Calculated properties

Q: What does DFT-HSE06 give for a (110) slab of Mg₃V₂O₈ [Cmce, #64] (outermost layer O, subsurface half a layer of O and MgVO, from the bulk band edges)?
A: The surface electron affinity (EA) is 4.02 eV.